Calculated properties

CuScGeSe3 (space group Cmcm) / r²SCAN / quadrupole coupling size (Sc) 6.68 MHz / highest NQR line (Sc) 1.39 MHz / field gradient Vzz (Ge) -0.75 ×10²¹ V/m² / field gradient's asymmetry (Ge) 0.81 / quadrupole coupling size (Ge) 3.56 MHz / highest NQR line (Ge) 0.560 MHz
Lu2RuIr (space group Fm-3m) / HSE / density of states within about 0.2 eV of the Fermi level 0.363 states/eV per atom / mean Fermi velocity 9.541 10⁵ m/s / Poisson's ratio (Hill average) 0.265 / longitudinal speed of sound in a polycrystal 4.200 km/s / transverse speed of sound in a polycrystal 2.376 km/s / elastic Debye temperature 297.6 K
LiCuMgS2 (space group Pccm) / r²SCAN / electrons per atom (filled shells, Cu 3d) 9.7 / band centre from the valence band top (filled shells, Cu 3d) -1.45 eV / electrons per atom (filled shells, S 3p) 5.2 / band centre from the valence band top (filled shells, S 3p) -2.60 eV
Zr5Rh2In4 (space group Pbam) / r²SCAN / bulk modulus 119 GPa